Crystal & Symmetry & Case & Method & Remark & Result \\
\hline
Ni$_{3}$Pt$_{4}$Fe & P4mm & neutral Ni vacancy (next to 2 Fe, 6 Ni and 4 Pt), 32-atom cell, μ$_{i}$ = μ$_{i}$(pure element) & r²SCAN & - & ΔE$_{f}$ 1.34 eV \\
ordered Sn$_{0.5}$Ge$_{0.25}$Si$_{0.25}$ & Pmm2 & - & HSE & - & bulk modulus K 59 GPa \\
Cu$_{4}$Sc$_{3}$Si$_{4}$ & Immm & - & r²SCAN & - & phonon free energy at 50 K 42 meV atom⁻¹; phonon free energy at 100 K 40 meV atom⁻¹; phonon free energy at 200 K 27 meV atom⁻¹; phonon free energy at 298 K 5 meV atom⁻¹; phonon free energy at 600 K -105 meV atom⁻¹; phonon free energy at 1000 K -310 meV atom⁻¹ \\
Zn$_{3}$Ag$_{2}$Sm & P6/mmm & - & r²SCAN & - & intrinsic resistivity at 300 K 22.2 μΩ cm \\
SnPtGe & F-43m & Al substituting for Ge, 1 in 8 & GGA-PBEsol & doubtful & energy of substitution -0.89 eV \\
In2Al4P3As3 & P3m1 & - & r²SCAN & - & length of lattice vector a 4.035 Å; cell parameter along the c axis 19.92 Å; density 3.875 g/cc; average nearest-neighbor distance ⟨d$_{NN}$⟩ 2.428 Å \\
V$_{2}$Sn$_{2}$TiS$_{6}$ & C2/m & - & r²SCAN & - & ρλ along the worst axis 188 ×10⁻¹⁶ Ω m² \\
θ-Al$_{2}$O$_{3}$ & C2/m & Hf–Si complex (Hf$_{Al}$–Si$_{Al}$) & r²SCAN & - & metastable charge-state transition level (2+/+) referenced to the VBM 4.37 eV; metastable charge-state transition level (+/0) referenced to the VBM 3.72 eV \\
Pb$_{2}$TlKBr$_{6}$ & R3 & - & HSE & - & volume per atom 39.2 Å3/atom \\
TlCoZrS3 & P21/m & - & r²SCAN & - & paramagnetic Curie–Weiss temperature -331 K \\
YGa2 & P6/mmm & - & r²SCAN & - & resistivity temperature coefficient α at 300 K 0.35 % per K; electrical resistivity at 77 K 5.6 μΩ cm; 300 K resistivity of a 8 nm line along the most conductive of the three axes 38 μΩ cm; 300 K current-weighted mean free path of conduction electrons 6.1 nm; Drude relaxation time at 300 K 7.6 fs; electronic thermal conductivity from the Wiedemann–Franz law at 300 K 26 W/m-K \\
CaNiS$_{2}$O$_{8}$ & C2/m & - & r2SCAN+U & - & bulk/shear modulus ratio 1.66; longitudinal wave velocity 6.15 km s⁻¹; transverse speed of sound 3.56 km s⁻¹; v$_{m}$ 3.95 km s⁻¹; Θ$_{D}$ 512 K; κ$_{L}$,min 1.4 W/m-K \\
TaBiBa$_{2}$O$_{6}$ & C2/m & - & GGA-PBEsol & - & volume per atom 15.5 Å3/atom \\
SnPbS$_{2}$ (1 0 0) & Pmmn & thickness t = 6.2 Å & GGA-PBEsol & - & average nearest-neighbor distance ⟨d$_{NN}$⟩ 2.741 Å; distance between the top and bottom atomic planes of the slab 3.943 Å; minimum distance between any two atoms 2.632 Å \\
NiSc & Cmcm & - & r²SCAN & - & interband ε$_{2}$ at 3 eV 15; interband ε$_{2}$ at 5 eV 7.7 \\
MnRu4Pb3 & I4/mmm & +1.6% biaxial strain in the (001) plane, other dimensions held & HSE & - & density of electronic states g(E) within roughly 0.4 eV on either side of the Fermi level 0.390 states/eV per atom; maximum site-projected spin moment 4.410 Bohr magnetons \\
ZnRbBP$_{2}$O$_{8}$ & P-1 & at a temperature of 300 K & r²SCAN & - & lattice contribution to the thermal conductivity parallel to a 1.8 W/m-K; b-axis lattice thermal conductivity 1.1 W/m-K; c-axis lattice thermal conductivity 1.4 W/m-K \\
Al$_{2}$Zn$_{3}$Se$_{6}$ & R3 & at a temperature of 600 K & r²SCAN & - & cubic anharmonic force as a percentage of the harmonic force at classical thermal displacements 27; percent of heat-carrying phonon scattering due to four-phonon processes 16; off-diagonal contribution to lattice thermal conductivity in percent 5 \\
InCaCl$_{3}$ & Cmcm & same cell size and shape as CaInBr$_{3}$ & HSE & - & calculated band gap 4.20 eV \\
InCr3S5 & C2/m & - & r²SCAN & - & indium 5s occupation number per atom 1.8; occupied In 5s band centre relative to the VBM -3.11 eV; indium 5p occupation number per atom 1.0; chromium 3d occupation number per atom 4.7; occupied Cr 3d band centre relative to the VBM -2.39 eV; sulfur 3p occupation number per atom 4.7 \\
Hf$_{2}$TiS$_{3}$Se$_{3}$ & R3 & - & r2SCAN+rVV10 & - & volume per atom 22.7 Å3/atom \\
SnIn$_{4}$Au$_{3}$Sr$_{2}$ & P-4m2 & - & r²SCAN & - & strontium 4d density of states at the Fermi energy per eV per strontium atom 0.41; gold 5d density of states at the Fermi energy per eV per gold atom 0.082; indium 5s density of states at the Fermi energy per eV per indium atom 0.053; indium 5p density of states at the Fermi energy per eV per indium atom 0.46; tin 5s density of states at the Fermi energy per eV per tin atom 0.069; tin 5p density of states at the Fermi energy per eV per tin atom 0.30 \\
Al$_{2}$Sr$_{3}$Ge$_{4}$ (1 0 0) & C2/m & outermost layer half a layer of Sr, subsurface SrGe & r²SCAN & - & surface energy 0.71 J m-2 \\
SnNb$_{14}$Ta & P4/mmm & neutral Nb vacancy (site 2 of 5), 32-atom cell, μ$_{i}$ = μ$_{i}$(pure element) & r²SCAN & - & ΔE$_{f}$ 2.31 eV \\
LaNd5N6 & C2/m & - & r²SCAN & - & average Bader volume of La 19.3 Å3; average Bader volume of Nd 17.8 Å3; average Bader volume of N 16.7 Å3 \\
Mg$_{3}$Rb$_{2}$SiAs$_{4}$ & C222 & - & r2SCAN+rVV10 & - & energy above the ground-state hull 0.0 meV atom⁻¹; cohesive energy 3.11 eV/atom; density 3.58 g/cc \\
Ba$_{2}$GeSb$_{4}$S$_{10}$ & P4$_{2}$/mbc & Ge-site Al & r2SCAN+rVV10 with HSE06 band edges & - & charge-state transition level (0/-) referenced to the VBM 0.03 eV; charge-state transition level (0/-) under the CBM 1.83 eV \\
YKS$_{2}$ & R-3m & +1% biaxial strain parallel to (11-20) & r²SCAN & - & strain energy per atom 1.566 meV atom⁻¹; average of the two in-plane principal stresses (tension taken as positive) 0.958 GPa \\
NpCa$_{2}$O$_{4}$ & Pbam & - & r2SCAN shifted to the HSE06 gap & - & threshold energy for direct absorption of 1 per micrometer 3.77 eV; calculated onset–gap separation (E$_{onset}$ − E$_{gap}$) 0.22 eV; threshold energy for direct absorption of 10 per micrometer 4.61 eV; linear absorption coefficient (direct transitions, 589 nm) 0.00 per μm; ideal solar cell efficiency for a 0.5 μm thick absorber with direct absorption only 0.4 % \\
cubic V$_{2}$AlO$_{4}$ & - & - & r²SCAN & - & maximum on-site magnetic moment 1.77 Bohr magnetons; net magnetization 0.00 T; absolute spin polarisation at the Fermi level 0.00 %; energy by which FM order is favored over the best competing order -219 meV per magnetic atom \\
Cd3S2Te & Cc & - & r²SCAN & - & volume per atom 28.4 Å3/atom \\
Ta$_{3}$TiB$_{8}$ & P6/mmm & - & r²SCAN & - & elastic shear modulus 227.8 GPa; E 546 GPa \\